Compound, Space group, System, Functional, Remark, Result
O10Sn2Ti3, Cmm2, -, DFT-r2SCAN, -, distance to the next valence band 0.03 eV
AgIn5, P4/mmm, (100) face, DFT-r2SCAN, perhaps lowered by a distortion, surface energy 0.41 J/m²
HgMg4O5, I4/m, -, DFT-HSE06, -, lowest optical phonon at the zone centre (negative if imaginary) 99.13 cm⁻¹
BiClTe/GeBi2Te4 vdW heterojunction, -, -, r2SCAN+rVV10 with HSE06 band edges, this method failed a lab check: barrier for holes, hole barrier from the lower sheet into the upper 0.625 eV
Al13Mn2, P-1, -, r2SCAN+DMFT at 600 K with a fixed double counting, -, "magnetic ions' share of the states at the poorer edge of the gap by DMFT, taken as 0 if there is no gap or a wide band sets it 0.00 %; mean lasting moment of the Mn atoms by DMFT 0.36 μB"
INbO2, Pnma, evaluated at temperature T = 300 K, r2SCAN+rVV10, -, median free path (heat carriers) 25 nm; median speed (heat carriers) 2.3 km/s; median lifetime (heat carriers) 15 ps
CrRuCo4Al2, R-3m, -, DFT-r2SCAN, -, transverse speed of sound in a polycrystal 3.736 km/s; elastic Debye temperature 543.2 K
La8OP3Te4, R-3m, -, r2SCAN+rVV10, -, interband ε2 (3 eV) 5.5; interband ε2 (5 eV) 8.0
LiO3Sc2, Cmmm, (110) face, DFT-r2SCAN, -, surface energy 1.35 J/m²
Pt2SiY2, C2/c, -, DFT-r2SCAN, -, theoretical band gap with spin-orbit coupling 0.00 eV
AlBa2CrTe5, Cmc21, -, r2SCAN+rVV10, -, elastic constant (C11) 73.7 GPa; elastic constant (C12) 19.0 GPa; elastic constant (C13) 25.8 GPa; elastic constant (C22) 42.3 GPa; elastic constant (C23) 26.4 GPa; elastic constant (C33) 47.8 GPa
Ge2HfNb2, P4/mbm, -, DFT-r2SCAN, -, resistivity times mean free path along worst axis 39.1 ×10⁻¹⁶ Ω m²